DFT results

orthorhombic Sr2TlN in Cmcm, #63 was studied in rev-vdW-DF2, where its density equals 6.29 g/cm³, its decomposition energy ΔEd (compound minus competing phases) equals -32 meV/atom and its total DOS at the Fermi energy equals 0.45 per eV per atom.